Formula; Symmetry; Functional; Result
SrCa5Sn3; Imm2; DFT-r2SCAN; formation energy with respect to competing phases 37 meV/atom
rhombohedral VTiF6; #148; r²SCAN+U; formation energy with respect to competing phases -9 meV/atom
MgZnTi2O6; R-3; DFT-r2SCAN; formation energy with respect to competing phases 4 meV/atom
triclinic Cr2O3F; #1; r²SCAN+U; formation energy with respect to competing phases 37 meV/atom
orthorhombic Li7ONTe; #46; DFT-r2SCAN; "formation energy with respect to competing phases 66 meV/atom; crystal binding energy relative to isolated atoms 3.17 eV atom⁻¹"
orthorhombic bismuth cobaltate; #57; r²SCAN+U; formation energy with respect to competing phases 56 meV/atom
monoclinic MgLi2F4; #12; rev-vdW-DF2; formation energy with respect to competing phases 23 meV/atom
monoclinic In3ICl2; #12; r²SCAN+rVV10; formation energy with respect to competing phases 15 meV/atom
tetragonal Al3Zn2Mn8Nb3; #139; DFT-r2SCAN; "formation energy with respect to competing phases 40 meV/atom; N(E_F) 0.60 per eV per atom"
BeFeF5; C2/c; r²SCAN+U; formation energy with respect to competing phases 18 meV/atom
triclinic potassium disulfate; #1; DFT-r2SCAN; formation energy with respect to competing phases 18 meV/atom
hexagonal CaB2C6; #191; DFT-r2SCAN; "formation energy with respect to competing phases 34 meV/atom; N(E_F) 0.038 per eV per atom"